First-principles data

Compound & Space group & Functional & Result \\
\hline
KLuO$_2$ (potassium lutetium oxide) & P6$_3$/mmc, no. 194 & HSE06 hybrid DFT & cell volume (Z = 2) 123.0 Å³ \\
BaSr2GaO & P4/mmm & HSE06 hybrid DFT & cell volume (5 atoms) 143.7 Å³ \\
Ag2TlInS4 & I-4 & DFT-LDA & cell volume 375.8 Å³; number of formula units Z 2 \\
Ba$_2$Co$_2$Zn intermetallic & R-3m, no. 166 & GGA-PBEsol & cell volume (hexagonal axes) 423.7 Å³; number of formula units Z 3; volume per atom 28.24 Å³ \\
Y$_2$Sc$_2$Zr$_2$BeB$_{11}$ & Pm, no. 6 & r2SCAN meta-GGA & cell volume (Z = 1) 199.1 Å³ \\
La$_2$CuAuZn$_4$Sn$_2$ & Amm2, no. 38 & HISS & cell volume (Z = 2) 430.1 Å³ \\
Sr$_4$Rh$_2$Au$_2$CN & I4/mmm, no. 139 & r2SCAN meta-GGA & cell volume 447.6 Å³; number of atoms in the cell 20 \\
CuNiAl intermetallic & P3m1, no. 156 & EAM (force field) & cell volume (Z = 2) 78.26 Å³ \\
InAlN$_2$ (indium aluminum nitride) & P3m1, no. 156 & optB86b-vdW & cell volume 52.29 Å³; number of formula units Z 1 \\
TiMoAlC (titanium molybdenum aluminum carbide) & P-3m1, no. 164 & PET-OMat-S (machine-learned potential) & cell volume 109.3 Å³; number of formula units Z 2; volume per atom 13.67 Å³ \\
ZrWC$_2$ (zirconium tungsten carbide) & R-3m, no. 166 & PET-OMAD-S (machine-learned potential) & cell volume (hexagonal axes, Z = 3) 135.3 Å³ \\
YFeN$_2$ (yttrium iron nitride) & I-42d, no. 122 & r2SCAN meta-GGA & cell volume 224.8 Å³; number of atoms in the cell 16 \\
Sr$_2$OF$_2$ & P3m1, no. 156 & r2SCAN meta-GGA & cell volume 82.20 Å³; number of atoms in the cell 5 \\
FeRh$_4$Al$_3$ intermetallic & I4/mmm, no. 139 & r2SCAN meta-GGA & cell volume 212.0 Å³; number of formula units Z 2; volume per atom 13.25 Å³ \\
ordered Mg$_{0.5}$Zn$_{0.5}$O & Pmn2$_1$, no. 31 & GGA-PBEsol & cell volume 94.86 Å³; number of atoms in the cell 8 \\
HgCd$_3$S$_2$Te$_2$ & P3m1, no. 156 & WC & cell volume 232.3 Å³; number of formula units Z 1 \\
BiCdSe$_2$I & C2/m, no. 12 & r²SCAN+rVV10 & cell volume (20 atoms) 582.4 Å³ \\
2H-CuInO2 & P63/mmc & PET-MAD-S 1.6+D3(BJ) (machine-learned potential) & cell volume (Z = 2) 108.0 Å³; volume per atom 13.50 Å³ \\
ZnSiN$_2$ & P3m1, no. 156 & PBE+D3(BJ) & cell volume 42.16 Å³; number of atoms in the cell 4 \\
Ta$_6$RhPt$_5$ intermetallic & Immm, no. 71 & r2SCAN meta-GGA & cell volume 384.5 Å³; number of atoms in the cell 24 \\
hcp Sc & - & SevenNet-l3i5 (machine-learned potential) & cell volume 49.43 Å³; number of atoms in the cell 2 \\
PtMn & P4/mmm & MACE-MPA-0 (machine-learned potential) & cell volume (Z = 1) 30.02 Å³; volume per atom 15.01 Å³ \\
Hf$_2$TiN$_3$ (hafnium titanium nitride) & C2/m, no. 12 & WC & cell volume (Z = 4) 261.0 Å³; volume per atom 10.88 Å³ \\
h-WO$_3$ & P6/mmm, no. 191 & GGA-PBEsol & cell volume (12 atoms) 181.0 Å³ \\
CsAlC$_2$S$_6$ & R-3, no. 148 & HSE06 hybrid DFT & cell volume (hexagonal axes, 30 atoms) 734.9 Å³ \\
fluorite-type CuAl$_2$ & - & DFT-LDA & cell volume 182.0 Å³; number of atoms in the cell 12 \\
LuAgTe2 & P-421m & r²SCAN+rVV10 & cell volume (Z = 2) 225.9 Å³ \\
RuNi$_2$ intermetallic & Amm2, no. 38 & MS2 & cell volume 137.6 Å³; number of formula units Z 4 \\
YAg3Pd8Bi4 & I4/mmm & GGA-PBEsol & cell volume 589.3 Å³; number of formula units Z 2 \\
fayalite (Fe$_2$SiO$_4$) & - & LAK & cell volume 312.8 Å³; number of formula units Z 4 \\
InGe (indium germanide) & P-1, no. 2 & r2SCAN meta-GGA & cell volume (48 atoms) 1220 Å³ \\
CsRbIn2O2 & P1 & GGA-PBEsol & cell volume (6 atoms) 154.3 Å³ \\